DFT results

Crystal  Symmetry  System  Theory  Remark  Result
cubic InPd<sub>7</sub>  Fm-3m, No. 225  Zn substitutional on In, site fraction 1/4  DFT (PBEsol)  -  D(E) averaged from about 0.4 eV below to about 0.4 eV above E<sub>F</sub> 1.188 states/eV per atom
hexagonal CrMo<sub>2</sub>N<sub>4</sub>W  P-6m2, No. 187  -  r2SCAN meta-GGA  -  D(E) averaged from about 0.4 eV below to about 0.4 eV above E<sub>F</sub> 0.521 states/eV per atom
RbAmCO5  P63/mmc  neutral C vacancy, 48-atom cell  N12  doubtful  D(E) averaged from about 0.4 eV below to about 0.4 eV above E<sub>F</sub> 0.318 states/eV per atom; spin polarization P close to the Fermi level 98.49 %
hexagonal Au<sub>3</sub>CuNi<sub>8</sub>  P-6m2, No. 187  under 3 GPa  r2SCAN meta-GGA  -  D(E) averaged from about 0.4 eV below to about 0.4 eV above E<sub>F</sub> 1.161 states/eV per atom; spin polarization P close to the Fermi level -68.55 %; max. atomic spin moment m<sub>s</sub> 0.692 Bohr magnetons
A15 AlNb<sub>3</sub>  Pm-3n, No. 223  Be substitutional on Al, site fraction 1/8  HISS  -  D(E) averaged from about 0.4 eV below to about 0.4 eV above E<sub>F</sub> 0.833 states/eV per atom
orthorhombic FeInNbNi  Imm2, No. 44  -  r2SCAN meta-GGA  -  D(E) averaged from about 0.4 eV below to about 0.4 eV above E<sub>F</sub> 0.576 states/eV per atom; spin polarization P close to the Fermi level -19.61 %; highest zone-center phonon frequency of the computed cell 232.4 cm^-1; max. atomic spin moment m<sub>s</sub> 2.030 Bohr magnetons
tetragonal Sc<sub>4</sub>Se<sub>3</sub>Si  I4/mmm, No. 139  neutral Si on the Se site (site 2 of 2), supercell of 32 atoms  HSE06 hybrid DFT  -  D(E) averaged from about 0.4 eV below to about 0.4 eV above E<sub>F</sub> 0.279 states/eV per atom
Pd3B  Pnma  -  HSE06 hybrid DFT  -  D(E) averaged from about 0.4 eV below to about 0.4 eV above E<sub>F</sub> 0.271 states/eV per atom
orthorhombic Al<sub>4</sub>Np  Imma, No. 74  In substitutional on Al (11-fold site), 6.25% In-doped  PBEsol+SOC  not the ground state  D(E) averaged from about 0.4 eV below to about 0.4 eV above E<sub>F</sub> 1.260 states/eV per atom; total magnetic moment per cell 14.15 Bohr magnetons; max. atomic spin moment m<sub>s</sub> 3.200 Bohr magnetons; maximum absolute local orbital moment 3.116 Bohr magnetons
orthorhombic S<sub>8</sub>Ta<sub>2</sub>VW  Pmm2, No. 25  P substitutional on S (next to 1 Ta and 2 V), site fraction 1/16  rVV10  -  D(E) averaged from about 0.4 eV below to about 0.4 eV above E<sub>F</sub> 0.493 states/eV per atom; spin polarization P close to the Fermi level 2.74 %; total magnetic moment per cell 2.897 Bohr magnetons; max. atomic spin moment m<sub>s</sub> 0.927 Bohr magnetons
trigonal Pt<sub>3</sub>Se<sub>5</sub>Te<sub>3</sub>Zr  P3m1, No. 156  -  LAK  -  D(E) averaged from about 0.4 eV below to about 0.4 eV above E<sub>F</sub> 0.316 states/eV per atom
orthorhombic AlIn  Pmma, No. 51  -  WC  -  D(E) averaged from about 0.4 eV below to about 0.4 eV above E<sub>F</sub> 0.456 states/eV per atom